First-principles data

At the DFT-PBEsol level, matlockite-type PbFBr shows a min. optical phonon freq. at Γ (imag. as negative) of 41.66 1/cm.

At the r2SCAN + SOC level, ordered W0.75Mo0.25Se2 [P-6m2] shows a spin splitting ΔEVB of 0.00 meV and a spin-splitting energy ΔE (CB) of 33 meV.

According to r2SCAN+rVV10, the (110) face of ordered Rb0.2Na0.8I [C2/m] (film thickness 8.8 Å) has a surface electron affinity of 2.06 eV.

According to r2SCAN + SOC, LiNiPt2 intermetallic [Cmmm] has a magnetocrystalline anisotropy energy per unit volume of 1.76 MJ/m³ and an E_MAE of 0.57 meV per magnetic atom.

At the r2SCAN+U level, Ba2CuMnAl2F14 [C2/c] shows a mean Bader charge on barium atoms of 1.77 e, a mean Bader charge on copper atoms of 1.43 e, a mean Bader charge on manganese atoms of 1.69 e, a mean Bader charge on aluminum atoms of 2.63 e and a mean Bader charge on fluorine atoms of -0.85 e.

According to DFT-r2SCAN, the calcium zinc silicide Ca4Zn3Si [Pmm2] has an elastic constant C11 of 82.4 GPa, an elastic constant C12 of 24.5 GPa, an elastic constant C13 of 26.3 GPa, an elastic constant C22 of 61.4 GPa, an elastic constant C23 of 26.1 GPa and an elastic constant C33 of 57.3 GPa.

At the DFT-PBEsol level, Ag1 In2 P1 Se2 [I-4m2] (+1% biaxial strain parallel to (001), zero out-of-plane strain) shows a min. optical phonon freq. at Γ (imag. as negative) of 33.77 1/cm.

According to DFT-HSE06, Sr4AgAu3Bi4 intermetallic [Cm] (remark: doubtful: it includes the strain energy of another functional's geometry) has an energy of mixing ΔE_mix (reference states: SrAuBi and SrAgBi, both in space group P63mc) of 2.297 meV per atom.